Computed values

According to r2SCAN, Sr2MgPd4In3 (P-4m2) has a volume-specific absorption cross-section σ_abs/V of a small sphere in H₂O (400–700 nm) of 36 μm²/μm³ and a volume-specific absorption cross-section σ_abs/V of a small sphere in H₂O (700–1350 nm) of 4.2 μm²/μm³. At the r2SCAN level, Al2 Ge2 Sr3 (C2/m, no. 12) shows a volume-specific absorption cross-section σ_abs/V of a small sphere in H₂O (400–700 nm) of 15 μm²/μm³ and a volume-specific absorption cross-section σ_abs/V of a small sphere in H₂O (700–1350 nm) of 6.2 μm²/μm³. At the r2SCAN level, In1 S4 Sc8 (I4/m, no. 87) shows a volume-specific absorption cross-section σ_abs/V of a small sphere in H₂O (400–700 nm) of 21 μm²/μm³ and a volume-specific absorption cross-section σ_abs/V of a small sphere in H₂O (700–1350 nm) of 8.0 μm²/μm³. At the r2SCAN+U level, Magnéli phase V₅O₉ shows a volume-specific absorption cross-section σ_abs/V of a small sphere in H₂O (400–700 nm) of 8.9 μm²/μm³ and a volume-specific absorption cross-section σ_abs/V of a small sphere in H₂O (700–1350 nm) of 9.8 μm²/μm³.